Simulation summary

Calculations on Fmmm Cs2P3(111) on P63/mmc MoSe2(0001) with r²SCAN+rVV10 with HSE06 band edges yield a valence band offset ΔEv (positive if lower in MoSe2) of 0.928 eV and a conduction band offset ΔEc (positive if lower in MoSe2) of 0.916 eV.